{"formula": "YSc4S6", "sg": "Cmcm", "xc": "DFT (r2SCAN)", "elastic stiffness C44 [GPa]": 32.1, "elastic stiffness C55 [GPa]": 51.5, "elastic stiffness C66 [GPa]": 76.7}
{"formula": "C10H8Cl3N3OS", "sg": "P-1", "xc": "r2SCAN+rVV10", "elastic stiffness C44 [GPa]": 6.5, "elastic stiffness C55 [GPa]": 12.6, "elastic stiffness C66 [GPa]": 7.6, "elastic stiffness C14 [GPa]": -2.5, "elastic stiffness C15 [GPa]": 3.2, "elastic stiffness C16 [GPa]": -5.6}
{"formula": "C12H10BiBr3N2", "sg": "P-1", "xc": "r2SCAN+rVV10", "elastic stiffness C11 [GPa]": 70.6, "elastic stiffness C12 [GPa]": 39.3, "elastic stiffness C13 [GPa]": 4.3, "elastic stiffness C22 [GPa]": 38.0, "elastic stiffness C23 [GPa]": 5.4, "elastic stiffness C33 [GPa]": 16.5}
{"formula": "CoTi3Sn2(PO4)6", "sg": "P1", "xc": "r2SCAN+U", "elastic stiffness C11 [GPa]": 99.8, "elastic stiffness C12 [GPa]": 2.4, "elastic stiffness C13 [GPa]": 35.4, "elastic stiffness C22 [GPa]": 101, "elastic stiffness C23 [GPa]": 36.8, "elastic stiffness C33 [GPa]": 123}
{"formula": "CH8N4O4S", "sg": "P-1", "xc": "r2SCAN+rVV10", "elastic stiffness C44 [GPa]": 7.3, "elastic stiffness C55 [GPa]": 7.2, "elastic stiffness C66 [GPa]": 26.9, "elastic stiffness C14 [GPa]": -1.2, "elastic stiffness C15 [GPa]": -0.5, "elastic stiffness C16 [GPa]": -0.9}
{"formula": "Pd2TaIn", "sg": "P4/mmm", "xc": "DFT (r2SCAN)", "elastic stiffness C11 [GPa]": 228, "elastic stiffness C12 [GPa]": 133, "elastic stiffness C13 [GPa]": 143, "elastic stiffness C33 [GPa]": 213, "elastic stiffness C44 [GPa]": 81.2, "elastic stiffness C66 [GPa]": 44.3}
{"formula": "CaPdZn2Ge", "sg": "Imm2", "xc": "DFT (r2SCAN)", "elastic stiffness C44 [GPa]": 26.1, "elastic stiffness C55 [GPa]": 24.7, "elastic stiffness C66 [GPa]": 19.7}
{"formula": "Rb2NaFeF6", "sg": "Fm-3m", "xc": "r2SCAN+U", "elastic stiffness C11 [GPa]": 88.6, "elastic stiffness C12 [GPa]": 27.4, "elastic stiffness C44 [GPa]": 27.0}